Calculated properties

Calculations on ordered HgTe0.25Se0.75 in P-43m with PET-OMat-S (machine-learned potential) yield a unit cell volume of 258.5 Å³ and a number of atoms in the cell of 8.